crystal, space group, system, theory, theoretical electronic band gap [eV], measured
Zn3SiS2F6, P-3m1, -, CAM-B3LYP, 7.61, -
W2NiPt, Cmcm, -, HSE06, 0.00, -
GeAsSe, Pnna, "+2.25% uniaxial strain along [010], other dimensions held", LDA, 1.37, -
Nb39O40, R-3, no spin, r2SCAN, 0.00, -
LiPuOSe, P4/nmm, -, r2SCAN, 0.13, -
zinc orthosilicate (Zn2SiO4), R-3, -, HSE06, 4.83, band gap 5.4 eV (willemite)
Cd2ScBiO6, R3, -, r2SCAN0, 3.75, -
C9H3Co2FO6, C2/c, -, r2SCAN+rVV10, 1.76, -
Tl2PaNpO6, I4/mmm, -, HSE06, 3.09, -
ordered SbSeBr0.25Cl0.75, P3m1, "ε_[1-100] = -3.6%, uniaxial", r2SCAN+D3(BJ), 1.20, -
ZnNi2O3(O2), C2/m, -, HSE06, 0.00, -
BaAl2TiO6, C2/c, -, HSE06, 5.83, -